Task: estimate the rigid-ion Morse (force field) result for the (001) surface of rutile SnO2 in P42/mnm (6.5 Å film).
Answer: γ_surf 2.42 J/m²